crystal & symmetry & method & harmonic heat capacity at 298 K by r2SCAN [J/(mol K)] \\
\hline
MgCu4Sn-type GdMgNi$_{4}$ & - & r2SCAN, harmonic, at constant volume & 139.8 \\
Li$_{6}$Ba$_{2}$Mg & C2/m & r2SCAN+rVV10, harmonic, at constant volume & 210.6 \\
Nb$_{10}$ZnAl$_{4}$ & P4$_{2}$/mnm & r2SCAN, harmonic, at constant volume & 344 \\
SrIn$_{2}$As$_{2}$ & P6$_{3}$/mmc & r2SCAN+rVV10, harmonic, at constant volume & 120.0 \\